Computed values

At the r²SCAN+rVV10 level, BaSr3Cu2 in C2/m shows a volume magnetization μ0M of 0.015 T and a spin polarization of the density of states at the Fermi level of 10 %.
According to HSE06 hybrid DFT, Al3AgTi2 in Cmmm, no. 65 ((010) biaxial strain, ε = -0.75%) has a lowest q = 0 optical phonon frequency ν_opt (minus sign if imaginary) of 116.2 cm-1.
At the r2SCAN meta-GGA level, Zn4AuY in P-6m2, no. 187 shows an average atomic basin volume of yttrium from Bader analysis of 16.5 Å3, an average atomic basin volume of gold from Bader analysis of 23.0 Å3 and an average atomic basin volume of zinc from Bader analysis of 16.0 Å3.
According to r2SCAN meta-GGA, the (111) surface of Fe3Ge in Fm-3m has an E_surf of 1.9 J m⁻².
According to DD-RSH-CAM with spin-orbit coupling, Be2ZnSi3N6 in C222, no. 21 has a calculated E_gap of 5.4 eV.
At the r2SCAN meta-GGA level, MgNiGe in Pnma shows an ε″ (interband, 3 eV) of 9.9 and an ε″ (interband, 5 eV) of 7.0.
At the optB88-vdW level, phosphorus-site germanium (Ge_P) in VCsP2S7 in C2, no. 5 (sublattice concentration 1/6) (remark: doubtful: it includes the strain energy of another functional's geometry) shows a substitution energy of -0.1 eV.
At the r²SCAN+U level, MnBi2F11 in C2/c, no. 15 shows a calculated SOC-corrected band gap of 0.00 eV.